[r2SCAN+U] nickel chromite (NiCr2O4) (space group Ima2): rms displacement of O along the a axis at 298 K = 0.071 Å, O rms displacement from equilibrium along b, ⟨u_b²⟩^(1/2), at 298 K = 0.071 Å, rms vibrational amplitude of oxygen in the c direction at 298 K = 0.067 Å
[DFT (r2SCAN)] Mg2Ge3O8 (space group C2/m): rms displacement of O along the a axis at 298 K = 0.071 Å, O rms displacement from equilibrium along b, ⟨u_b²⟩^(1/2), at 298 K = 0.065 Å, rms vibrational amplitude of oxygen in the c direction at 298 K = 0.070 Å